| Formula | Symmetry | Functional | Result |
|---|---|---|---|
| monoclinic ISSr | #14 | rev-vdW-DF2 | unit cell volume 367.2 Å³; number of atoms in the cell 12 |
| Si3GeO8 | P2 | PBEsol | unit cell volume 96.45 Å³; number of formula units Z 1 |
| InSn3Sb | Imma | r2SCAN+rVV10 | unit-cell volume (Z = 4) 544.0 Å³ |
| monoclinic In2KSe3TeTl | #5 | r2SCAN+rVV10 | unit-cell volume (16 atoms) 468.5 Å³; volume per atom 29.28 Å³ |
| orthorhombic BaCaO6Sn2 | #26 | HSE06 | unit cell volume 265.8 Å³; number of atoms in the cell 20 |
| TaV5 | P-3m1 | OFR2 | unit cell volume (6 atoms) 83.61 Å³ |
| tetragonal BaGeLi2S4 | #112 | PBEsol | unit-cell volume (16 atoms) 370.4 Å³; volume per atom 23.15 Å³ |
| trigonal Ag2AuCoIn2 | #156 | PBEsol | unit cell volume 102.1 Å³; number of formula units Z 1 |